| Formula | Space group | Functional | Result |
|---|---|---|---|
| CsAuF6 | R-3m | PET-MAD-S 1.6 (machine-learned potential) | cell volume (hexagonal axes, 24 atoms) 448.0 Å³; volume per atom 18.66 Å³ |
| Ga₂Pt | P-62m, #189 | r²SCAN | cell volume (9 atoms) 144.9 Å³ |
| Ti₃SrBa₂O₉ | Cmmm, #65 | rigid-ion Morse (force field) | cell volume (Z = 2) 377.2 Å³; volume per atom 12.57 Å³ |
| Nb₂ZrCN₂ | P-3m1, #164 | MACE-MPA-0 (machine-learned potential) | cell volume (Z = 1) 69.56 Å³; volume per atom 11.59 Å³ |
| Ca3Sn4Se7 | R-3m | r2SCAN+rVV10 | cell volume (hexagonal axes, Z = 3) 1127 Å³ |
| AlInN₂ | Pmc2₁, #26 | r²SCAN | cell volume 102.0 Å³; number of atoms in the cell 8 |
| Ge5As2Te8 | P-3m1 | r2SCAN+rVV10 | cell volume 402.6 Å³; number of formula units Z 1 |
| MoRbTeO₆ | P312, #149 | PBEsol+U | cell volume (Z = 1) 152.6 Å³ |
| C7H6As2 | P21 | r2SCAN+D3(BJ) | cell volume (Z = 2) 359.6 Å³ |
| Ga₂Al₄Zn₂Fe | Amm2, #38 | r²SCAN | cell volume (18 atoms) 266.2 Å³; volume per atom 14.79 Å³ |
| Cu₅Mo₂Ti₃ | P3m1, #156 | PET-OMat-S (machine-learned potential) | cell volume (10 atoms) 143.5 Å³ |
| CaFrI₃ | P6₃/mmc, #194 | r2SCAN+rVV10 | cell volume 452.9 Å³; number of formula units Z 2 |
| W₂LaSiGeC | P4mm, #99 | MS1 | cell volume (6 atoms) 98.91 Å³; volume per atom 16.49 Å³ |
| elpasolite cesium sodium lanthanum chloride | - | PBEsol | cell volume 1297 Å³; number of formula units Z 4; volume per atom 32.42 Å³ |
| SnNb₅ | P-3m1, #164 | r²SCAN | cell volume (6 atoms) 110.8 Å³ |
| Al6P5As | Pmm2 | PET-OMAD-S (machine-learned potential) | cell volume (12 atoms) 250.1 Å³ |